Simulation summary

DFT (PBEsol) predicts that Rb₃Cr₃SeS₅ (Cm) has a unit cell volume of 510.0 Å³ and a number of formula units Z of 2.

TM predicts that W₄Mo₂C₃Si₃ (P3m1) has a unit cell volume of 148.5 Å³, a number of atoms in the cell of 12 and a volume per atom of 12.38 Å³.

DFT (r2SCAN) predicts that CrTe₂ (Pnnm) has a unit cell volume of 153.0 Å³ and a number of formula units Z of 2.

DFT (r2SCAN) predicts that In₂Te (Fmm2) (remark: doubtful) has a unit cell volume (Z = 4) of 393.6 Å³.

DFT (r2SCAN) predicts that Sc6ZnBi2 (P-62m) has a unit cell volume (Z = 1) of 211.1 Å³.

DFT (r2SCAN) predicts that BaCaO₂ (R3̄m) has a unit cell volume (hexagonal axes) of 207.6 Å³ and a number of formula units Z of 3.

hybrid DFT (HSE06) predicts that Sn₃GeSi (R3m) has a unit cell volume (hexagonal axes) of 878.9 Å³, a number of atoms in the cell of 30 and a volume per atom of 29.30 Å³.

hybrid DFT (HSE06) gives Ti₂ZrRh (P4/mmm) a unit cell volume (Z = 1) of 68.40 Å³.

DFT (r2SCAN) predicts that YCuZnSi₂ (I4̄m2) has a unit cell volume (Z = 2) of 162.7 Å³.

DFT (PBEsol) gives RbIrSe₂ (R3̄m) a unit cell volume (hexagonal axes, Z = 3) of 280.9 Å³.

HSE12s gives half-Heusler HfIrAs a unit cell volume of 220.6 Å³ and a number of atoms in the cell of 12.

DFT (r2SCAN) gives ZrTiGe (P4/nmm) a unit cell volume (Z = 2) of 108.8 Å³.